DFT results

SrSnS2 (R-3m, rhombohedral); AM05; hole conductivity effective mass (directional harmonic mean): 0.345 m0; structural energy difference relative to the Amm2 form: 39.53 meV atom⁻¹
ScGa3Al2N6 (P-4m2, tetragonal); DFT-r2SCAN; hole conductivity effective mass (directional harmonic mean): 0.784 m0
C28H14O6 (P2_1/c, monoclinic), under 2 GPa; rVV10 (remark: doubtful: the cell isn't fully relaxed); hole conductivity effective mass (directional harmonic mean): 2.157 m0
C18H16S2 (P2_1/c, monoclinic), under 1.5 GPa; TASK (remark: doubtful); hole conductivity effective mass (directional harmonic mean): 3.106 m0
RbKAuBi (Ama2, orthorhombic); mBEEF (remark: doubtful); hole conductivity effective mass (directional harmonic mean): 1.091 m0
CaBiAsO6 (P312, trigonal); DFT-PBEsol; hole conductivity effective mass (directional harmonic mean): 3.724 m0; VRH shear modulus G: 49.34 GPa; E_VRH: 127.5 GPa; frequency of the highest optical mode at Γ in the computed cell: 639.1 1/cm; mixing energy relative to CaBi2O6 and CaAs2O6 in the P-31m structure: 28.91 meV atom⁻¹; Hill-averaged Poisson ratio: 0.292
fcc Ar (Fm-3m, cubic), under 6 GPa; MS1 (remark: doubtful); hole conductivity effective mass (directional harmonic mean): 1.495 m0
Ba2GaNbO6 (P4/mmm), -0.8% uniaxial strain along [100]; r²SCAN+D3(BJ)-ATM (remark: doubtful); hole conductivity effective mass (directional harmonic mean): 1.452 m0
Sc2Al3N5 (Imm2); optB88-vdW (remark: doubtful); hole conductivity effective mass (directional harmonic mean): 4.617 m0
Rb2CaMgSb2 (P-4m2, tetragonal), uniaxial strain ∥ [001]: -0.5%; DFT-r2SCAN (remark: doubtful); hole conductivity effective mass (directional harmonic mean): 0.892 m0
SbPO4 (Cmcm, orthorhombic); r²SCAN+rVV10 (remark: doubtful); hole conductivity effective mass (directional harmonic mean): 0.652 m0
Al2GeSe (I-42d, tetragonal), biaxially strained by -2.4% in the (001) plane, cell otherwise fixed; DFT-r2SCAN; hole conductivity effective mass (directional harmonic mean): 0.479 m0; E(ε) − E(0): 13.13 meV atom⁻¹; direction-averaged in-plane stress σip (positive for tension): -3.814 GPa
Rb2SrCdBi2 (P-4m2); DFT-r2SCAN (remark: doubtful); hole conductivity effective mass (directional harmonic mean): 0.661 m0
BaRa2Ga3Si3H3 (R3, rhombohedral); DFT-PBEsol; hole conductivity effective mass (directional harmonic mean): 0.462 m0; VRH shear modulus G: 39.44 GPa; E_VRH: 94.14 GPa; stiffness matrix element C11: 123.6 GPa; stiffness matrix element C12: 23.45 GPa
PbCd2Te3 (P3m1, trigonal); GLLB-SC (remark: doubtful); hole conductivity effective mass (directional harmonic mean): 0.735 m0
KScZr2O6 (Imm2); DFT-r2SCAN; hole conductivity effective mass (directional harmonic mean): 1.288 m0
CuBS2 (P21), +0.75% uniaxial strain along [001]; DFT-PBEsol (remark: doubtful: two programs disagree under PBEsol); hole conductivity effective mass (directional harmonic mean): 1.340 m0
In4GeP2S (I-42m, tetragonal); DFT-PBEsol (remark: doubtful: the gap is so narrow that the bands may be inverted); hole conductivity effective mass (directional harmonic mean): 0.068 m0
MgCd3Te4 (I-42m), +0.75% biaxial strain in the (110) plane; DFT-PBEsol; hole conductivity effective mass (directional harmonic mean): 0.220 m0; E(ε) − E(0): 0.635 meV atom⁻¹; direction-averaged in-plane stress σip (positive for tension): 0.470 GPa
NaMgSb (P4/nmm, tetragonal), uniaxial strain ∥ [110]: -1%; LAK; hole conductivity effective mass (directional harmonic mean): 0.330 m0; uniaxial stress (tension positive): -0.315 GPa
CdPO2Cl (P2_1/m, monoclinic); OFR2; hole conductivity effective mass (directional harmonic mean): 1.297 m0
CBrAs (R3m, rhombohedral), biaxially strained by -1.5% in the (0001) plane, cell otherwise fixed; GLLB-SC; hole conductivity effective mass (directional harmonic mean): 1.379 m0
Al3As2Sb (P3m1, trigonal); DFT-PBEsol; hole conductivity effective mass (directional harmonic mean): 0.227 m0; VRH shear modulus G: 35.02 GPa; E_VRH: 88.89 GPa; stiffness matrix element C11: 116.6 GPa; stiffness matrix element C12: 40.07 GPa
WMoTe4 (Amm2, orthorhombic); rev-vdW-DF2 (remark: doubtful); hole conductivity effective mass (directional harmonic mean): 1.680 m0
Nb2Fe3Sn2 (R3m, rhombohedral); DFT-r2SCAN; hole conductivity effective mass (directional harmonic mean): 1.041 m0
HfSi2C3 (Imm2, orthorhombic); DFT (LDA); hole conductivity effective mass (directional harmonic mean): 0.908 m0
La4H8BrCl3 (Pm); r²SCAN+D3(BJ); hole conductivity effective mass (directional harmonic mean): 0.521 m0; mixing energy relative to LaH2Br and LaH2Cl in the R-3m structure: 0.561 meV atom⁻¹
Pb4H6Cl10Si4 (P-1, triclinic), under 4.5 GPa; rVV10; hole conductivity effective mass (directional harmonic mean): 0.523 m0
NaLaHfSnO6 (R3); DFT-r2SCAN (remark: doubtful); hole conductivity effective mass (directional harmonic mean): 2.676 m0; mixing energy relative to NaLaSn2O6 and NaLaHf2O6 in the R3 structure: -9.987 meV atom⁻¹
CTe2 (Pbcn, orthorhombic), under 0.5 GPa; rVV10 (remark: doubtful); hole conductivity effective mass (directional harmonic mean): 0.253 m0
ScTaO4 (C2/m, monoclinic); DFT-r2SCAN (remark: doubtful); hole conductivity effective mass (directional harmonic mean): 6.934 m0
SrAu2O2 (I4_1/amd, tetragonal); DFT-r2SCAN; hole conductivity effective mass (directional harmonic mean): 0.363 m0